Crystal	Symmetry	Functional	Mean interband ε2 from 800 to 2500 nm
NbRhPtZn	I-4m2, tetragonal	r²SCAN	34